First-principles data

[r²SCAN] CoNiIrGa (F-43m): states at Fermi level with spin-orbit coupling = 0.49 per eV per atom
[r2SCAN+rVV10] Sr4BiP2 (I-42d, #122): states at Fermi level with spin-orbit coupling = 0.66 per eV per atom
[r²SCAN] YRhBi (Pnma): states at Fermi level with spin-orbit coupling = 0.48 per eV per atom
[r²SCAN] Bi2FeO6 (P42/mnm): states at Fermi level with spin-orbit coupling = 0.23 per eV per atom
[r2SCAN+rVV10] BiSbAs (C2/m, #12): states at Fermi level with spin-orbit coupling = 0.08 per eV per atom
[r²SCAN] Ca2ZrIr4Ge3 (P-4m2, #115): states at Fermi level with spin-orbit coupling = 0.47 per eV per atom
[r²SCAN] CoPd2Pt5 (I4/mmm, #139): states at Fermi level with spin-orbit coupling = 1.08 per eV per atom
[r2SCAN+rVV10] BaRhAgSb2 (P4/nmm, #129): states at Fermi level with spin-orbit coupling = 0.37 per eV per atom
[r²SCAN] Ba4AgAuO (Cmcm, #63): states at Fermi level with spin-orbit coupling = 0.65 per eV per atom
[r²SCAN] IrPdSb (P21/m): states at Fermi level with spin-orbit coupling = 0.23 per eV per atom
[r²SCAN] LaAu4Ge2 (Cmmm): states at Fermi level with spin-orbit coupling = 0.30 per eV per atom
[r²SCAN] Ta4Rh5Ir (P-1, #2): states at Fermi level with spin-orbit coupling = 0.71 per eV per atom, cohesive energy with spin-orbit coupling = 6.86 eV/atom
[r²SCAN] Ba2In15Sn2 (R-3m, #166): states at Fermi level with spin-orbit coupling = 0.42 per eV per atom
[r²SCAN] YPTe (Pnma): states at Fermi level with spin-orbit coupling = 0.03 per eV per atom
[r²SCAN] Ce2AmO6 (P-3m1, #164): states at Fermi level with spin-orbit coupling = 0.24 per eV per atom
[r²SCAN] Tl2Mn2InS6 (C2/m, #12): states at Fermi level with spin-orbit coupling = 0.33 per eV per atom